r2SCAN+rVV10 with HSE06 band edges run on tetragonal CuInS₂(110) covered by cubic IrP₃(110) finished: valence band offset Ev(film) − Ev(substrate) = 1.17 eV, conduction band offset Ec(film) − Ec(substrate) = 0.68 eV
r2SCAN+rVV10 with HSE06 band edges run on tetragonal AuBr(001) covered by tetragonal BaSe₃(100) finished: valence band offset Ev(film) − Ev(substrate) = 0.08 eV, conduction band offset Ec(film) − Ec(substrate) = -0.57 eV
r2SCAN+rVV10 with HSE06 band edges run on hexagonal Sc₂O₂S(0001) covered by cubic ZrO₂(111) finished: valence band offset Ev(film) − Ev(substrate) = -1.28 eV, conduction band offset Ec(film) − Ec(substrate) = 0.474 eV
r2SCAN+rVV10 with HSE06 band edges run on hexagonal MoTe₂(0001) covered by cubic ZnSe₂(110) finished: valence band offset Ev(film) − Ev(substrate) = 0.00813 eV, conduction band offset Ec(film) − Ec(substrate) = 0.452 eV
r2SCAN+rVV10 with dielectric-dependent hybrid r2SCAN band edges run on cubic InAs(110) covered by tetragonal CdZnTe₂(100) [zincblende (110)] (remark: not checked against measurements) finished: valence band offset Ev(film) − Ev(substrate) = -0.21 eV, conduction band offset Ec(film) − Ec(substrate) = 1.30 eV
r2SCAN+rVV10 with HSE06 band edges run on P31c Ge3N4(10-10) on F-43m ZnTe(110) finished: valence band offset Ev(film) − Ev(substrate) = -2.12 eV, conduction band offset Ec(film) − Ec(substrate) = -0.332 eV
r2SCAN+rVV10 with HSE06 band edges run on cubic InP(100) covered by cubic Si(100) finished: valence band offset Ev(film) − Ev(substrate) = 0.419 eV, conduction band offset Ec(film) − Ec(substrate) = 0.153 eV [measured: the interface of Si with InP: valence band offset 0.57 eV (Si's edge is the higher, (110) face, amorphous Si on InP(110), photoemission), conduction band offset 0.41 eV (Si's edge is the higher, (110) face, amorphous Si on InP(110), staggered gaps, photoemission)]
r2SCAN+rVV10 with dielectric-dependent hybrid r2SCAN band edges run on tetragonal Ga₂AsP(100) [zincblende (110)] covered by tetragonal Si₃Ge(112) [diamond structure (110)], lattice match 2 (remark: not checked against measurements) finished: valence band offset Ev(film) − Ev(substrate) = 0.33 eV, conduction band offset Ec(film) − Ec(substrate) = -0.71 eV
r2SCAN+rVV10 with HSE06 band edges run on rhombohedral KDyS₂(101̄4) covered by cubic MgO(100) (remark: 4f levels left out) finished: valence band offset Ev(film) − Ev(substrate) = -0.590 eV, conduction band offset Ec(film) − Ec(substrate) = 2.94 eV
r2SCAN+rVV10 with HSE06 band edges run on trigonal SrMg₂Sb₂(0001) covered by tetragonal ThOTe(001) finished: valence band offset Ev(film) − Ev(substrate) = -0.841 eV, conduction band offset Ec(film) − Ec(substrate) = -1.59 eV
r2SCAN+rVV10 with HSE06 band edges run on P42/nmc ZrO2(100) on F-43m GaP(100) finished: valence band offset Ev(film) − Ev(substrate) = -3.36 eV, conduction band offset Ec(film) − Ec(substrate) = 0.12 eV
r2SCAN+rVV10 with HSE06 band edges run on I-42m Cu2HgGeS4(110) on Fd-3m La2Zr2O7(110) finished: valence band offset Ev(film) − Ev(substrate) = 2.22 eV, conduction band offset Ec(film) − Ec(substrate) = -2.24 eV
r2SCAN+rVV10 with HSE06 band edges run on F-43m ZnSe(100) on P42/mnm TiO2(100) finished: valence band offset Ev(film) − Ev(substrate) = 2.77 eV, conduction band offset Ec(film) − Ec(substrate) = 1.73 eV
r2SCAN+rVV10 with dielectric-dependent hybrid r2SCAN band edges run on cubic GaP(111)B covered by cubic GaAs(111)A, lattice match 3 (remark: not checked against measurements) finished: valence band offset Ev(film) − Ev(substrate) = 0.49 eV, conduction band offset Ec(film) − Ec(substrate) = -0.46 eV
r2SCAN+rVV10 with HSE06 band edges run on tetragonal CuBSe₂(110) covered by orthorhombic Ca₂Ge(001) finished: valence band offset Ev(film) − Ev(substrate) = 1.21 eV, conduction band offset Ec(film) − Ec(substrate) = -0.438 eV
r2SCAN+rVV10 with HSE06 band edges run on rhombohedral BaB₂O₄(112̄0) covered by hexagonal BN(0001) finished: valence band offset Ev(film) − Ev(substrate) = 1.35 eV, conduction band offset Ec(film) − Ec(substrate) = 0.15 eV
r2SCAN+rVV10 with HSE06 band edges run on R-3m NiCl2(0001) on Fd-3m ZnGa2O4(111) finished: valence band offset Ev(film) − Ev(substrate) = -1.80 eV, conduction band offset Ec(film) − Ec(substrate) = -1.98 eV
r2SCAN+rVV10 with HSE06 band edges run on Cm ScAl3N4(010) [wurtzite (11-20)] on R-3 ZnSnF6(01-12) finished: valence band offset Ev(film) − Ev(substrate) = 2.59 eV, conduction band offset Ec(film) − Ec(substrate) = 1.30 eV
r2SCAN+rVV10 with HSE06 band edges run on hexagonal PbI₂(0001) [4H polytype] covered by tetragonal GeO₂(101) finished: valence band offset Ev(film) − Ev(substrate) = -1.92 eV, conduction band offset Ec(film) − Ec(substrate) = -0.366 eV
r2SCAN+rVV10 with HSE06 band edges run on P3121 GeO2(10-10) on P-3m1 Ba5Nb4O15(0001) finished: valence band offset Ev(film) − Ev(substrate) = -1.62 eV, conduction band offset Ec(film) − Ec(substrate) = -0.288 eV
r2SCAN+rVV10 with HSE06 band edges run on tetragonal ZnGa₂Se₄(100) covered by cubic ZnS(110) finished: valence band offset Ev(film) − Ev(substrate) = 0.433 eV, conduction band offset Ec(film) − Ec(substrate) = 1.41 eV
r2SCAN+rVV10 with HSE06 band edges run on tetragonal SrWO₄(001) covered by hexagonal ZnO(112̄0) finished: valence band offset Ev(film) − Ev(substrate) = 1.20 eV, conduction band offset Ec(film) − Ec(substrate) = -2.23 eV
r2SCAN+rVV10 with HSE06 band edges run on trigonal CaZn₂As₂(0001) covered by rhombohedral Cs₂O(0001) finished: valence band offset Ev(film) − Ev(substrate) = 0.518 eV, conduction band offset Ec(film) − Ec(substrate) = 1.57 eV
hybrid DFT (HSE06) run on tetragonal CdSiAs₂(110) covered by cubic GaAs(110) (remark: not checked against measurements) finished: valence band offset Ev(film) − Ev(substrate) = 0.18 eV, conduction band offset Ec(film) − Ec(substrate) = 0.06 eV